DFT results

Task: estimate the r²SCAN+rVV10 result for monoclinic Rb₂Au₂NpTe₄ (C2/m).
Answer: cohesion energy 3.55 eV atom⁻¹, D(EF) 0.31 per eV per atom, γ_band 6.48 mJ/(mol K²), volumetric mass density 7.16 g/cm³ and ΔHf (incl. SOC) -0.856 eV atom⁻¹

Task: estimate the r2SCAN result for monoclinic Y₆ZnSe₂S₃ (C2/m).
Answer: ΔE_hull 10 meV per atom, cohesion energy 5.23 eV atom⁻¹, D(EF) 0.34 per eV per atom, γ_band 9.7 mJ/(mol K²) and volumetric mass density 5.18 g/cm³

Q: What does PBEsol+DMFT give for the (100) surface of tetragonal ZrTiAg (P4/nmm) (10.4-Å-thick slab)?
A: The electronic specific heat coefficient is 11.523 mJ/(mol K²).

Q: What does r2SCAN give for hexagonal Pd₆Sn₂As (P6̄2m)?
A: The ΔE_hull is 0.0 meV per atom, the cohesion energy is 4.27 eV atom⁻¹, the D(EF) is 0.20 per eV per atom, the γ_band is 4.23 mJ/(mol K²), the volumetric mass density is 10.61 g/cm³ and the ΔHf (incl. SOC) is -0.492 eV atom⁻¹.

Task: estimate the r2SCAN result for hexagonal Dy₃NiAlS₇ (P6₃).
Answer: constant-volume heat capacity at 50 K 70 J/(mol K), constant-volume heat capacity at 100 K 158 J/(mol K), constant-volume heat capacity at 200 K 242 J/(mol K), constant-volume heat capacity at 298 K 270 J/(mol K), constant-volume heat capacity at 600 K 292 J/(mol K) and constant-volume heat capacity at 1000 K 296 J/(mol K)

Task: estimate the r2SCAN result for rhombohedral MnPd₆Au₁₂ (R3̄).
Answer: ΔE_hull 60 meV per atom, cohesion energy 3.73 eV atom⁻¹, D(EF) 0.27 per eV per atom, γ_band 12.0 mJ/(mol K²), volumetric mass density 15.72 g/cm³ and ΔHf (incl. SOC) -0.103 eV atom⁻¹

Task: estimate the PBEsol+DMFT result for hexagonal CaRh₃Si₂ (P6/mmm).
Answer: electronic specific heat coefficient 5.526 mJ/(mol K²)

Task: estimate the r2SCAN result for orthorhombic Fe₃GeN (Cmcm).
Answer: ΔE_hull 118 meV per atom, cohesion energy 4.52 eV atom⁻¹, D(EF) 0.45 per eV per atom, γ_band 5.30 mJ/(mol K²) and volumetric mass density 7.50 g/cm³

Task: estimate the PBEsol+DMFT result for monoclinic Pd₄AuSn (C2/m).
Answer: electronic specific heat coefficient 4.896 mJ/(mol K²)

Q: What does r2SCAN give for rhombohedral YMgZr₂Ir₄ (R3̄m)?
A: The ΔE_hull is 79 meV per atom, the cohesion energy is 6.52 eV atom⁻¹, the D(EF) is 0.39 per eV per atom, the γ_band is 7.36 mJ/(mol K²), the volumetric mass density is 12.5 g/cm³ and the ΔHf (incl. SOC) is -0.788 eV atom⁻¹.

Task: estimate the PBEsol+DMFT result for tetragonal Zr₂MnZn (P4/mmm) (under 7.5 GPa pressure).
Answer: electronic specific heat coefficient 9.956 mJ/(mol K²)

Q: What does r2SCAN give for MgCr5Se8 (F-43m)?
A: The constant-volume heat capacity at 50 K is 92 J/(mol K), the constant-volume heat capacity at 100 K is 211 J/(mol K), the constant-volume heat capacity at 200 K is 302 J/(mol K), the constant-volume heat capacity at 298 K is 326 J/(mol K), the constant-volume heat capacity at 600 K is 343 J/(mol K) and the constant-volume heat capacity at 1000 K is 347 J/(mol K).

Task: estimate the r2SCAN result for tetragonal ZrNiIr₂ (P4/mmm).
Answer: ΔE_hull 19 meV per atom, cohesion energy 6.81 eV atom⁻¹, D(EF) 0.70 per eV per atom, γ_band 6.60 mJ/(mol K²), volumetric mass density 15.08 g/cm³ and ΔHf (incl. SOC) -0.659 eV atom⁻¹

Task: estimate the PBEsol+DMFT result for monoclinic Sr₃RuO₆ (C2/m).
Answer: electronic specific heat coefficient 63.92 mJ/(mol K²)

Task: estimate the PBEsol+DMFT result for trigonal TiV₃S₅Te₃ (P3m1).
Answer: electronic specific heat coefficient 67.27 mJ/(mol K²)

Task: estimate the r2SCAN result for monoclinic Yb₂GaAsO₆ (C2/m).
Answer: ΔE_hull 248 meV per atom, cohesion energy 5.05 eV atom⁻¹, D(EF) 1.06 per eV per atom, γ_band 24.9 mJ/(mol K²), volumetric mass density 8.74 g/cm³ and ΔHf (incl. SOC) -2.376 eV atom⁻¹